Crystal & Symmetry & Functional & Remark & Result \\
\hline
S$_{12}$Sb$_2$Sc$_2$Ti$_3$ & C2/m & HSE06+D3 & - & unit-cell volume (76 atoms) 1634 Å³ \\
CuFePt$_2$ & I4/mmm & r2SCAN & - & unit-cell volume 109.5 Å³; number of atoms in the cell 8 \\
Sr2Fe3RuSi4 & P4/nmm & r2SCAN & - & unit-cell volume (Z = 2) 360.8 Å³; volume per atom 18.04 Å³ \\
Au$_2$I$_4$KTl & I222 & PET-OMAD-S (machine-learned potential) & - & unit-cell volume 584.6 Å³; number of atoms in the cell 16 \\
FeTa$_2$ & I4/mcm & PBEsol & - & unit-cell volume (12 atoms) 182.4 Å³ \\
MoSe$_6$TiW & P3m1 & GFN1-xTB (tight binding) & doubtful: it relaxed to a cell whose proportions differ from the given one's by over 8% & unit-cell volume 171.9 Å³; number of formula units Z 1 \\
Cu$_2$NiO$_5$W & P$\bar{1}$ & r2SCAN+U & - & unit-cell volume 828.0 Å³; number of atoms in the cell 72 \\
Al$_2$GaGdO$_6$ & Cm & MACE-MPA-0 (machine-learned potential) & - & unit-cell volume 238.6 Å³; number of atoms in the cell 20; volume per atom 11.93 Å³ \\
Cu$_6$PdPt & P4/mmm & PBEsol & - & unit-cell volume (Z = 1) 98.15 Å³ \\
F$_2$K & I4/mmm & PBEsol & - & unit-cell volume 98.45 Å³; number of atoms in the cell 6 \\
Al$_2$AuCuSe$_4$ & I$\bar{4}$ & PBEsol & - & unit-cell volume (Z = 2) 360.1 Å³ \\
low cristobalite (silicon(IV) oxide) & - & PBEsol & - & unit-cell volume 179.2 Å³; number of formula units Z 4; volume per atom 14.93 Å³ \\
C$_2$HfTa & R$\bar{3}$m & r2SCAN-L & - & unit-cell volume (hexagonal axes) 141.2 Å³; number of atoms in the cell 12; volume per atom 11.76 Å³ \\
Hf3Co2Au3 & P-62m & r2SCAN & - & unit-cell volume (Z = 1) 134.9 Å³ \\
GeP$_2$Pt$_2$S & Pc & HSE06 & - & unit-cell volume (Z = 2) 193.2 Å³; volume per atom 16.10 Å³ \\
gallium monophosphide (GaP) & R$\bar{3}$m & SevenNet-0 (machine-learned potential) & - & unit-cell volume (hexagonal axes, Z = 6) 252.9 Å³ \\